DFT results

## In2Se2S (I41md, tetragonal), Se on the In site (SeIn)
r2SCAN+rVV10 with HSE06 band edges results
remark: further charges may be stable
zero phonon line (electron capture at charge 0): 1.24 eV
relaxation energy (electron capture at charge 0): 0.76 eV
mean phonon energy (electron capture at charge 0): 19 meV
lower bound on the Huang Rhys factor (electron capture at charge 0): 40.5
classical barrier to nonradiative capture (electron capture at charge 0): 0.08 eV
emission peak if radiative (electron capture at charge 0): 0.48 eV

## Sr3Al2P4 (C2/c, monoclinic), P interstitial (P_i)
r2SCAN with HSE06 band edges results
zero phonon line (electron capture at charge 0): 1.03 eV
relaxation energy (electron capture at charge 0): 0.42 eV
emission peak if radiative (electron capture at charge 0): 0.60 eV
emission width at 300 K (electron capture at charge 0): 0.38 eV

## B1 magnesium oxide, Mg-site Co (CoMg)
r2SCAN with HSE06 band edges results
zero phonon line (hole capture at charge -1): 4.91 eV
relaxation energy (hole capture at charge -1): 1.27 eV
mean phonon energy (hole capture at charge -1): 73 meV
lower bound on the Huang Rhys factor (hole capture at charge -1): 17.3
classical barrier to nonradiative capture (hole capture at charge -1): 2.61 eV
emission peak if radiative (hole capture at charge -1): 3.64 eV

## CdI2-type nickel dioxide, O-site F (FO)
r2SCAN+rVV10 with HSE06 band edges results
remark: further charges may be stable
zero phonon line (hole capture at charge 0): 1.48 eV
relaxation energy (hole capture at charge 0): 0.12 eV
emission peak if radiative (hole capture at charge 0): 1.36 eV
emission width at 300 K (hole capture at charge 0): 0.19 eV

## Ag3NbSe2S2 (Cmm2), F on Se's site
r2SCAN+rVV10 with HSE06 band edges results
zero phonon line (hole capture at charge 0): 1.22 eV
relaxation energy (hole capture at charge 0): 0.44 eV
mean phonon energy (hole capture at charge 0): 28 meV
lower bound on the Huang Rhys factor (hole capture at charge 0): 16.0
classical barrier to nonradiative capture (hole capture at charge 0): 0.34 eV
emission peak if radiative (hole capture at charge 0): 0.77 eV

## Mg2Ti3O8 (P63mc), O vacancy, site 6c at 0.16 0.84 0.27
r2SCAN with HSE06 band edges results
remark: further charges may be stable
zero phonon line (hole capture at charge +1): 3.38 eV
relaxation energy (hole capture at charge +1): 0.74 eV
mean phonon energy (hole capture at charge +1): 75 meV
lower bound on the Huang Rhys factor (hole capture at charge +1): 9.9
classical barrier to nonradiative capture (hole capture at charge +1): 2.37 eV
emission peak if radiative (hole capture at charge +1): 2.65 eV

## RbBaScSi3O9 (P21/c, monoclinic), Ba-site K (KBa)
r2SCAN with HSE06 band edges results
remark: further charges may be stable
zero phonon line (electron capture at charge 0): 5.02 eV
relaxation energy (electron capture at charge 0): 1.36 eV
mean phonon energy (electron capture at charge 0): 74 meV
lower bound on the Huang Rhys factor (electron capture at charge 0): 18.4
classical barrier to nonradiative capture (electron capture at charge 0): 2.46 eV
emission peak if radiative (electron capture at charge 0): 3.66 eV

## YMgAlSe4 (Imma, orthorhombic), Mg-site vanadium
r2SCAN+rVV10 with HSE06 band edges results
remark: further charges may be stable
zero phonon line (hole capture at charge 0): 0.80 eV
relaxation energy (hole capture at charge 0): 0.31 eV
mean phonon energy (hole capture at charge 0): 26 meV
lower bound on the Huang Rhys factor (hole capture at charge 0): 11.9
classical barrier to nonradiative capture (hole capture at charge 0): 0.20 eV
emission peak if radiative (hole capture at charge 0): 0.50 eV

## TeSe (P1, triclinic), Se-site N (NSe), site 1a: 0.73 0.77 0.84
r2SCAN+rVV10 with HSE06 band edges results
zero phonon line (electron capture at charge 0): 0.72 eV
relaxation energy (electron capture at charge 0): 0.27 eV
mean phonon energy (electron capture at charge 0): 28 meV
lower bound on the Huang Rhys factor (electron capture at charge 0): 9.6
classical barrier to nonradiative capture (electron capture at charge 0): 0.19 eV
emission peak if radiative (electron capture at charge 0): 0.45 eV

## Cs2Te2 (Pbam), N on Te's site
r2SCAN+rVV10 with HSE06 band edges results
zero phonon line (hole capture at charge -1): 1.22 eV
relaxation energy (hole capture at charge -1): 0.37 eV
mean phonon energy (hole capture at charge -1): 26 meV
classical barrier to nonradiative capture (hole capture at charge -1): 0.48 eV
emission peak if radiative (hole capture at charge -1): 0.85 eV
emission width at 300 K (hole capture at charge -1): 0.34 eV

## tetragonal scheelite BVO (I41/a, tetragonal), H interstitial (H_i)
r2SCAN with HSE06 band edges results
zero phonon line (hole capture at charge 0): 2.43 eV
relaxation energy (hole capture at charge 0): 0.86 eV
mean phonon energy (hole capture at charge 0): 76 meV
lower bound on the Huang Rhys factor (hole capture at charge 0): 11.3
classical barrier to nonradiative capture (hole capture at charge 0): 0.72 eV
emission peak if radiative (hole capture at charge 0): 1.57 eV

## Zn2TiO4 (P4322), O vacancy, site 8d at 0.02 0.26 0.25
r2SCAN with HSE06 band edges results
remark: further charges may be stable
zero phonon line (hole capture at charge 0): 2.47 eV
relaxation energy (hole capture at charge 0): 1.35 eV
mean phonon energy (hole capture at charge 0): 37 meV
lower bound on the Huang Rhys factor (hole capture at charge 0): 36.7
classical barrier to nonradiative capture (hole capture at charge 0): 0.23 eV
emission peak if radiative (hole capture at charge 0): 1.12 eV